Task: estimate the r2SCAN+rVV10 result for ZnMnO2F2 in Cmmm.
Answer: cell volume 130.4 Å³ and number of atoms in the cell 12

Task: estimate the BEEF-vdW result for IrGe2 in Fm-3m.
Answer: volume of the unit cell 216.4 Å³, number of atoms in the cell 12 and volume per atom 18.03 Å³

Task: estimate the PBE+D3(BJ) result for CdZnNCl in P3m1.
Answer: volume of the conventional unit cell (Z = 1) 79.76 Å³

Q: What does r2SCAN+U give for W9PoO30 in P-1?
A: The unit cell volume (80 atoms) is 1052 Å³.

Q: What does SCAN+rVV10 give for V$_4$CrNi in P4/mmm?
A: The unit cell volume is 73.40 Å³ and the number of atoms in the cell is 6.

Q: What does DFT-r2SCAN give for Zr$_2$NbAl in P4$_2$/mmc?
A: The unit cell volume is 158.8 Å³ and the number of formula units Z is 2.

Q: What does DFT-PBEsol give for Zr$_6$MoRh in I4/mmm?
A: The conventional cell volume is 315.9 Å³, the number of formula units Z is 2 and the volume per atom is 19.74 Å³.

Task: estimate the PBE+D3(BJ) result for Ti3ReS8 in P-6m2.
Answer: unit cell volume (Z = 1) 215.4 Å³

Q: What does DFT-r2SCAN give for Sn$_2$CGe in P3m1?
A: The unit cell volume is 263.7 Å³, the number of formula units Z is 3 and the volume per atom is 21.98 Å³.

Task: estimate the DFT-r2SCAN result for CaYCo in Cmcm.
Answer: cell volume 340.7 Å³, number of atoms in the cell 12 and volume per atom 28.39 Å³

Q: What does DFT-PBE give for MgAl2CGe in P3m1?
A: The cell volume is 78.87 Å³ and the number of atoms in the cell is 5.

Q: What does PBE+D3(BJ) give for VSn$_2$S$_3$Se$_3$ in Cm?
A: The conventional cell volume is 397.1 Å³ and the number of atoms in the cell is 18.

Task: estimate the PBE+D3(BJ) result for ZrPtS$_4$ in C2/m.
Answer: volume of the unit cell 974.3 Å³ and number of atoms in the cell 48

Q: What does DFT-r2SCAN give for Nb$_3$MoMn$_2$ in P4/mmm?
A: The volume of the conventional unit cell (Z = 1) is 95.04 Å³.

Task: estimate the EAM (force field) result for W$_2$Co in I4/mcm.
Answer: conventional cell volume 173.7 Å³ and number of atoms in the cell 12

Q: What does DFT-PBEsol give for Zr$_4$Ag$_4$Al$_3$Ga in Imm2 (remark: doubtful: it relaxed to a cell whose proportions differ from the given one's by over 8%)?
A: The unit-cell volume is 433.4 Å³, the number of atoms in the cell is 24 and the volume per atom is 18.06 Å³.

Task: estimate the DFT-PBEsol result for HfVC in Pmn2$_1$.
Answer: unit cell volume (6 atoms) 79.05 Å³

Task: estimate the DFT-r2SCAN result for TaWB$_6$ in P6$_3$/mmc.
Answer: cell volume 151.5 Å³ and number of formula units Z 2

Q: What does PET-OMat-S (machine-learned potential) give for In$_2$B$_2$P$_3$As in Pmm2?
A: The unit cell volume (Z = 1) is 149.5 Å³.

Task: estimate the DFT-r2SCAN result for MgCdHgTe$_3$ in P$\bar{4}$m2.
Answer: conventional cell volume 417.9 Å³, number of atoms in the cell 12 and volume per atom 34.83 Å³

Task: estimate the DFT-r2SCAN result for Pu$_2$Rh$_2$In in P4/mbm.
Answer: unit cell volume 213.6 Å³ and number of formula units Z 2

Task: estimate the DFT-PBE result for BaCdOS in R3m.
Answer: cell volume V (hexagonal axes, Z = 3) 271.0 Å³

Task: estimate the r2SCAN+D3(BJ) result for Ag$_2$Ga$_2$S$_3$Se in R3m.
Answer: unit-cell volume (hexagonal axes) 562.7 Å³, number of atoms in the cell 24 and volume per atom 23.45 Å³

Task: estimate the LAK result for CsCl-type RuHf.
Answer: conventional cell volume 34.96 Å³ and number of atoms in the cell 2